Simulation summary

Calculations on CuIn₂AsS₂ (No. 119) with HSE06 with spin–orbit coupling yield a me* (lightest direction) of 0.090 mₑ, a conduction-band effective mass along the heaviest axis of 0.10 mₑ, an electron DOS effective mass of 0.090 mₑ, an effective density of states at the conduction band edge at 300 K of 6.8e+17 cm⁻³, a hole effective mass mh* of 0.90 mₑ and a mh* in the lightest direction of 0.84 mₑ.